Q: What does r2SCAN with spin–orbit coupling give for electrons in CaAgBi (P63mc) (remark: The undoped crystal's own electrons and holes change the coefficient by 10 μV/K or more up to 10²⁰ per cm³ at 300 K, up to 10²⁰ at 600 K and up to 10²¹ at 900 K, and the second set's often at heavier doping and lower temperature too. Those values hang on the overlap, and on giving electrons and holes the same relaxation time. r2SCAN can close a real gap. HSE06 gives these bands no gap)?
A: The Seebeck coefficient at 600 K (doping 1e+18 per cm³) is -62 μV/K, the Seebeck coefficient at 600 K (doping 1e+19 per cm³) is -66 μV/K, the Seebeck coefficient at 600 K (doping 1e+20 per cm³) is -94 μV/K and the Seebeck coefficient at 600 K (doping 1e+21 per cm³) is -94 μV/K.

Q: What does r²SCAN give for La2RuPN (P4/nmm)?
A: The reflectance (450 nm) is 37 %, the reflectance (550 nm) is 40 %, the reflectance (633 nm) is 40 % and the reflectance (650 nm) is 38 %.